Computed values

When AlB2As2Sb (Imm2) is calculated with DFT (PBEsol), the E_f is 0.16 eV atom⁻¹.